At the r²SCAN+rVV10 level, a TaSe₂ contact to single-layer PtTe₂ shows an unrelaxed work of adhesion of 0.330 J m⁻², a vertical separation d_z at the interface of 3.36 Å, a work function Φ of the contact of 5.636 eV and a shift of the vacuum level caused by the 2D overlayer of -0.731 eV.

At the r²SCAN+rVV10 level, a NbS₂ contact to single-layer PdSe₂ shows an unrelaxed work of adhesion of 0.332 J m⁻², a vertical separation d_z at the interface of 2.97 Å, a work function Φ of the contact of 6.29 eV and a shift of the vacuum level caused by the 2D overlayer of -0.746 eV.

At the r²SCAN+rVV10 level, monolayer GaS on In(101) shows an unrelaxed work of adhesion of 0.302 J m⁻², a vertical separation d_z at the interface of 3.381 Å, a work function Φ of the contact of 3.942 eV and a shift of the vacuum level caused by the 2D overlayer of 0.085 eV.

At the r²SCAN+rVV10 level, a HfTe₂ contact to single-layer SnSe₂ shows an unrelaxed work of adhesion of 0.233 J m⁻², a vertical separation d_z at the interface of 3.57 Å, a work function Φ of the contact of 4.88 eV and a shift of the vacuum level caused by the 2D overlayer of 0.386 eV.